DFT results

Q: What does DFT-PBEsol give for a vanadium-for-tungsten substitution (site 5 of 5) in W5MoIr5Cu [Pm] (1 in every 10 substituted)?
A: The ΔE_sub is -0.4 eV.

Q: What does DFT-r2SCAN give for Sc2Ru3Ir [P6_3/mmc] (remark: metallic, and in good metals electrons carry most of the heat)?
A: The Pugh's ratio B/G is 3.18, the compressional wave velocity is 5.51 km/s, the vt is 2.59 km/s, the vm is 2.92 km/s, the ΘD is 344 K and the theoretical minimum κL is 0.93 W/mK.

Q: What does r2SCAN+SOC give for Ta2MnIn [P4/mmm] (on the lattice of Hf2MnIn)?
A: The average DOS within approximately ±0.2 eV of the Fermi level is 1.049 states/eV per atom.

Task: estimate the DFT-r2SCAN result for CaMgInGa [F-43m].
Answer: formation energy from the elements -0.3 eV per atom